Computed values

| formula | symmetry | case | theory | result |
|---|---|---|---|---|
| Gd4SnPTe2 | Imma, #74 | 62% unlike-species pairs, C2/m ordering | DFT (r2SCAN) | volume per atom 29.0 Å3/atom |
| Au2InAl2 intermetallic | P63/mmc, #194 | - | DFT (r2SCAN) | formation energy -0.39 eV/atom |
| ScMn4Si2 | P42/mnm | - | r²SCAN + SOC | m_L(Sc) with spins along the c direction -0.003 μ_B; Sc orbital moment for magnetization along the a axis -0.003 μ_B |
| calcium yttrium boride (CaYB12) | P4/mmm, #123 | - | DFT (r2SCAN) | wavelength of the dip in R(λ) 730 nm; reflectance at the dip 8 % |